Simulation summary

Formula; Symmetry; Case; Theory; Remark; Result
Hf2SnO6; Pbcn; start: r²SCAN, carriers: holes; G0W0 from r2SCAN; -; "m_h* (G0W0, lightest direction) 1.10 mₑ; m_h* (G0W0, heaviest direction) 7.10 mₑ; assured hole density-of-states effective mass (G0W0) 3.45 mₑ; G0W0 Fermi surface complexity factor for holes 3.1; assured N_v*K* for holes from single-shot GW 2.5"
Ba2RhPdIn6; Immm; -; DFT-r2SCAN; -; Fermi-level density of states 0.34 per eV per atom
tetragonal ZnF2(110) deposited on orthorhombic AlO2H(100); -; -; r2SCAN+rVV10 with HSE06 band edges; -; "valence band offset E_v(ZnF2) − E_v(AlO2H) -1.40 eV; conduction band offset E_c(ZnF2) − E_c(AlO2H) -3.10 eV"
La2Rh4Ga3Al; C222; Hg on the Ga site (Hg_Ga) (5-fold site), 1 out of 9; DFT-HSE06; -; N(E) within ~0.4 eV of E_F 0.411 states/eV per atom
Ge4SeTe3; Cmmm; -; DFT-PBEsol; -; "G_Hill 44.25 GPa; Hill Young's modulus E_H 105.8 GPa; Poisson's ratio (Hill) 0.196; longitudinal sound velocity v_l (polycrystalline) 4.299 km s⁻¹; polycrystalline transverse sound velocity 2.644 km s⁻¹; elastic Debye temperature θ_D 298.4 K"
Ti3WAl2; P4/mmm; -; MACE-MPA-0 (machine-learned potential); -; mean atomic volume 16.3 Å^3/atom
amorphous Si14Ge13Te61Se12; -; -; r2SCAN with HSE06's shift; "a learned potential made the glass; this method failed a lab check: Tauc gap, between like materials"; theoretical Tauc band gap 0.755 eV
Ti2Ta3Ru; P63/mmc; -; DFT-r2SCAN; -; "interband ε_2 at 0.5 eV 67; interband ε_2 at 0.75 eV 55; interband ε_2 at 1 eV 51; interband ε_2 at 1.25 eV 50; interband ε_2 at 1.5 eV 47; interband ε_2 at 2 eV 23"
BaCu2CoSe4; Ama2; -; DFT-r2SCAN; metallic, and in good metals electrons carry most of the heat; "ratio of bulk to shear moduli (K/G) 3.05; longitudinal acoustic velocity 3.53 km s⁻¹; S-wave velocity V_S 1.68 km s⁻¹; mean sound velocity v_m 1.89 km s⁻¹; Debye temperature 194 K; minimum lattice contribution to the thermal conductivity 0.45 W/mK"
HfAgGe2; P4/nmm; -; PET-MAD-S 1.6 (machine-learned potential); -; lowest optical phonon frequency at Γ (imaginary shown as negative) 41.58 1/cm
Sb2Sc2Se3Te3; R3m; -1.5% (0001) biaxial strain, out-of-plane dimension fixed; HSE06+D3; -; "theoretical E_g^dir 0.998 eV; elastic strain energy 4.642 meV/atom; average in-plane stress (tensile positive) -1.778 GPa"
MgPbC4N4S4; I-4; -; DFT-r2SCAN; -; formation energy per atom -0.16 eV per atom